{"formula": "Al2 Ge2 Sr3", "sg": "Immm", "xc": "phonons alone in r2SCAN, at 300 K", "mean free path of electrons at 300 K in r2SCAN [nm]": 7.7}
{"formula": "Er1 Ge1 Pt1", "sg": "Pnma", "xc": "phonons alone in r2SCAN, at 300 K", "mean free path of electrons at 300 K in r2SCAN [nm]": 6.2}